LiRuGa2 (#225) / a calculation of the electrons' pair interaction (RPA screening on LDA's bands, with Morel-Anderson retardation) / μ* (ħω_ph = 25 meV) 0.10